MgZn3F8 (space group Cm), (110) surface, ending in F over F and Zn, from the bulk band edges
functional: HSE06
surface ionization energy: 9.71 eV

Sr4BiAsO (space group I4mm), (110) surface, ending in half a plane of Sr over Sr2BiAsO, from the bulk band edges
functional: r²SCAN+rVV10
surface ionization energy: 2.47 eV